hybrid DFT (HSE06) gives Al<sub>5</sub>Mg<sub>3</sub>BiLa<sub>12</sub>Se<sub>27</sub> in No. 1 a calculated E<sub>g</sub> of 1.7 eV.

hybrid DFT (HSE06) predicts that Tl3Mn2SnF9 in P-3m1 has a calculated E<sub>g</sub> of 3.3 eV.

DFT (LDA) predicts that TiYO in No. 129 has a calculated E<sub>g</sub> of 0.0 eV.

hybrid DFT (HSE06) predicts that InCuF<sub>6</sub> in No. 12 has a calculated E<sub>g</sub> of 3.9 eV.

optB86b-vdW predicts that PdGe3P4 in I-42m has a calculated E<sub>g</sub> of 0.0 eV.

hybrid DFT (HSE06) gives VNaCs<sub>2</sub>ClF<sub>5</sub> in No. 107 (ferromagnetic (101) planes stacked antiferromagnetically) a calculated E<sub>g</sub> of 3.7 eV.

hybrid DFT (HSE06) predicts that GdY<sub>3</sub>P<sub>4</sub>O<sub>16</sub> in No. 8 has a calculated E<sub>g</sub> of 7.8 eV.

r2SCAN+U+rVV10 gives FeKCsBr<sub>4</sub> in No. 2 a calculated E<sub>g</sub> of 2.9 eV.

hybrid DFT (HSE06) gives AgSbSe<sub>2</sub> in No. 15 a calculated E<sub>g</sub> of 0.4 eV. As measured, AgSbSe2 (Fm-3m) has a band gap of 0.58 eV (298 K).

r2SCAN+rVV10 gives C<sub>13</sub>H<sub>12</sub>O<sub>5</sub> in No. 4 a calculated E<sub>g</sub> of 3.4 eV.

hybrid DFT (HSE06) predicts that TiAlC2 in P4/mmm has a calculated E<sub>g</sub> of 0.0 eV.

MS-B86bl gives CB<sub>4</sub>Cl<sub>6</sub>O in No. 160 (at 1.5 GPa) a calculated E<sub>g</sub> of 4.4 eV.